r2SCAN gives CaPdGa2 (space group Cmcm) a free-carrier plasma frequency of 5.29 eV, a root mean square (RMS) electron velocity on the Fermi surface of 6.97 ×10⁵ m/s, a figure of merit ρ0λ of 13.1 ×10⁻¹⁶ Ω m², a smallest principal plasma frequency of 4.59 eV, a largest intraband plasma frequency of 5.79 eV and a ρλ along the most favorable axis of 11.8 ×10⁻¹⁶ Ω m².
r2SCAN+rVV10 predicts that TiSnS2 (space group P3m1) has a free-carrier plasma frequency of 5.03 eV, a root mean square (RMS) electron velocity on the Fermi surface of 5.84 ×10⁵ m/s, a figure of merit ρ0λ of 12.6 ×10⁻¹⁶ Ω m², a smallest principal plasma frequency of 3.14 eV, a largest intraband plasma frequency of 5.74 eV and a ρλ along the most favorable axis of 10.2 ×10⁻¹⁶ Ω m².
r2SCAN gives U2W3Si4 (space group P2_1/c) a free-carrier plasma frequency of 2.01 eV, a root mean square (RMS) electron velocity on the Fermi surface of 1.98 ×10⁵ m/s, a figure of merit ρ0λ of 27.2 ×10⁻¹⁶ Ω m², a smallest principal plasma frequency of 1.86 eV, a largest intraband plasma frequency of 2.21 eV and a ρλ along the most favorable axis of 24.6 ×10⁻¹⁶ Ω m².
r2SCAN predicts that Zn8In (space group I4/mmm) has a free-carrier plasma frequency of 10.92 eV, a root mean square (RMS) electron velocity on the Fermi surface of 15.6 ×10⁵ m/s, a figure of merit ρ0λ of 6.69 ×10⁻¹⁶ Ω m², a smallest principal plasma frequency of 10.83 eV, a largest intraband plasma frequency of 11.09 eV and a ρλ along the most favorable axis of 6.53 ×10⁻¹⁶ Ω m².
r2SCAN predicts that La3RhPt8 (space group R-3m) has a free-carrier plasma frequency of 2.92 eV, a root mean square (RMS) electron velocity on the Fermi surface of 2.82 ×10⁵ m/s, a figure of merit ρ0λ of 17.5 ×10⁻¹⁶ Ω m², a smallest principal plasma frequency of 2.19 eV, a largest intraband plasma frequency of 3.23 eV and a ρλ along the most favorable axis of 14.5 ×10⁻¹⁶ Ω m².
r2SCAN gives Sr2Au3Zn4Bi (space group P-4m2) a free-carrier plasma frequency of 3.93 eV, a root mean square (RMS) electron velocity on the Fermi surface of 6.01 ×10⁵ m/s, a figure of merit ρ0λ of 22.1 ×10⁻¹⁶ Ω m², a smallest principal plasma frequency of 1.63 eV, a largest intraband plasma frequency of 4.68 eV and a ρλ along the most favorable axis of 15.9 ×10⁻¹⁶ Ω m².
r2SCAN predicts that Mg8Ru (space group I4/mmm) has a free-carrier plasma frequency of 3.99 eV, a root mean square (RMS) electron velocity on the Fermi surface of 6.58 ×10⁵ m/s, a figure of merit ρ0λ of 21.8 ×10⁻¹⁶ Ω m², a smallest principal plasma frequency of 3.82 eV, a largest intraband plasma frequency of 4.31 eV and a ρλ along the most favorable axis of 19.8 ×10⁻¹⁶ Ω m².
r2SCAN predicts that La2Ni3Zn2 (space group C2/m) has a free-carrier plasma frequency of 3.29 eV, a root mean square (RMS) electron velocity on the Fermi surface of 3.59 ×10⁵ m/s, a figure of merit ρ0λ of 17.3 ×10⁻¹⁶ Ω m², a smallest principal plasma frequency of 2.78 eV, a largest intraband plasma frequency of 3.73 eV and a ρλ along the most favorable axis of 13.5 ×10⁻¹⁶ Ω m².
r2SCAN+rVV10 gives Bi11Sb (space group Cm) a free-carrier plasma frequency of 1.84 eV, a root mean square (RMS) electron velocity on the Fermi surface of 7.71 ×10⁵ m/s, a figure of merit ρ0λ of 117 ×10⁻¹⁶ Ω m², a smallest principal plasma frequency of 1.79 eV, a largest intraband plasma frequency of 1.89 eV and a ρλ along the most favorable axis of 115 ×10⁻¹⁶ Ω m².
r2SCAN gives V4ZnGaN2 (space group P-6m2) a free-carrier plasma frequency of 2.52 eV, a root mean square (RMS) electron velocity on the Fermi surface of 2.42 ×10⁵ m/s, a figure of merit ρ0λ of 20.1 ×10⁻¹⁶ Ω m², a smallest principal plasma frequency of 1.12 eV, a largest intraband plasma frequency of 2.98 eV and a ρλ along the most favorable axis of 14.6 ×10⁻¹⁶ Ω m².
r2SCAN predicts that Sc6Ni5Zn (space group Cmmm) has a free-carrier plasma frequency of 5.25 eV, a root mean square (RMS) electron velocity on the Fermi surface of 5.05 ×10⁵ m/s, a figure of merit ρ0λ of 9.34 ×10⁻¹⁶ Ω m², a smallest principal plasma frequency of 5.07 eV, a largest intraband plasma frequency of 5.39 eV and a ρλ along the most favorable axis of 8.90 ×10⁻¹⁶ Ω m².
r2SCAN predicts that La2Cu2Sn (space group Cmmm) has a free-carrier plasma frequency of 3.60 eV, a root mean square (RMS) electron velocity on the Fermi surface of 4.19 ×10⁵ m/s, a figure of merit ρ0λ of 17.0 ×10⁻¹⁶ Ω m², a smallest principal plasma frequency of 2.94 eV, a largest intraband plasma frequency of 4.63 eV and a ρλ along the most favorable axis of 11.1 ×10⁻¹⁶ Ω m².